{"formula": "ZrTiO4", "sg": "P2/c", "xc": "AM05", "volume of the conventional unit cell (12 atoms) [Å³]": 154.1}
{"formula": "Li2CdPb", "sg": "Fm-3m", "xc": "LDA", "volume of the unit cell [Å³]": 288.4, "number of formula units Z": 4, "volume per atom [Å³]": 18.03}
{"formula": "Rb1 Zn13", "sg": "Fm-3c", "xc": "r²SCAN", "volume of the conventional unit cell [Å³]": 1820, "number of formula units Z": 8}
{"formula": "Al1 C1 Y3", "sg": "Pm-3m", "xc": "GGA-PBEsol", "unit cell volume [Å³]": 113.2, "number of formula units Z": 1}
{"formula": "Ag1 Au1 V6", "sg": "Pm-3", "xc": "r²SCAN", "unit-cell volume [Å³]": 113.7, "number of formula units Z": 1, "volume per atom [Å³]": 14.22}
{"formula": "khatyrkite (Al2Cu)", "xc": "EAM (force field)", "volume of the unit cell [Å³]": 176.6, "number of formula units Z": 4, "volume per atom [Å³]": 14.72}
{"formula": "zinc-blende InAs", "sg": "F-43m", "xc": "PBE+D3(BJ)+SOC", "volume of the conventional unit cell (Z = 4) [Å³]": 232.8}
{"formula": "Al3 Sc3 Si2 Zn1", "sg": "P-62m", "xc": "LDA", "cell volume V [Å³]": 147.2, "number of atoms in the cell": 9}
{"formula": "Cl1 Cs1 Se2 Th1", "sg": "P2_1/m", "xc": "r2SCAN+rVV10", "unit cell volume [Å³]": 372.0, "number of formula units Z": 2}
{"formula": "Ag8 Ge1", "sg": "I4/mmm", "xc": "r2SCAN+D3(BJ)", "unit cell volume [Å³]": 303.8, "number of atoms in the cell": 18}
{"formula": "As1 Ga2 P1", "sg": "Cm", "xc": "GFN1-xTB (tight binding)", "unit cell volume (24 atoms) [Å³]": 556.5, "volume per atom [Å³]": 23.19}
{"formula": "Cl3 Fr1 V1", "sg": "P6_3/mmc", "xc": "r2SCAN+U+rVV10", "unit-cell volume [Å³]": 277.3, "number of formula units Z": 2}